Calculated properties

formula	theory	unit-cell volume [Å³]	number of atoms in the cell
NaCl-type BaO	TM	169.2	8